According to PBE+U, Na6Ni2O5 (P42/mnm, tetragonal) has a cell volume (Z = 2) of 396.5 Å³.
According to SevenNet-0 (machine-learned potential), ZnY2SiN4 (I-42m, tetragonal) has a cell volume (16 atoms) of 235.0 Å³.
At the MACE-MPA-0 (machine-learned potential) level, HfZr2SiO8 (Pmm2) shows a cell volume (Z = 1) of 133.4 Å³.
At the r2SCAN+U level, FeNbO4 (C2/m, monoclinic) shows a cell volume (24 atoms) of 307.4 Å³.
According to DFT (r2SCAN), Sc3AsSe2 (C2/m, monoclinic) has a cell volume of 494.0 Å³ and a number of formula units Z of 4.
At the DFT (r2SCAN) level, Ag2In8Sn3 (C2/m) shows a cell volume (Z = 2) of 694.2 Å³.
According to SevenNet-0 (machine-learned potential), BaAu2Ga2 (I4/mmm, tetragonal) has a cell volume of 240.6 Å³ and a number of atoms in the cell of 10.
At the PET-OMat-S (machine-learned potential) level, Lu2IrNi (Fm-3m, cubic) shows a cell volume of 294.2 Å³, a number of formula units Z of 4 and a volume per atom of 18.39 Å³.
At the r2SCAN+SOC level, WB2 (R-3m, rhombohedral) shows a cell volume (hexagonal axes) of 85.81 Å³ and a number of formula units Z of 3.
According to PBE+U, SrNiF4 (Cmc21, orthorhombic) has a cell volume (Z = 4) of 335.0 Å³ and a volume per atom of 13.96 Å³.
At the PBE0 level, C14 HfAl2 shows a cell volume of 206.0 Å³ and a number of formula units Z of 4.
According to CHGNet 0.3.0 (machine-learned potential), In4Sb3As (P-43m, cubic) has a cell volume of 277.0 Å³ and a number of formula units Z of 1.